Calculated properties

According to r²SCAN, the (001) surface of Ca3AuN (Pnma) has a work function Φ of 2.68 eV.

According to r²SCAN, B₁₂Ta (Fm3̄m, no. 225) has a net magnetization of 0.00 μ_B/atom.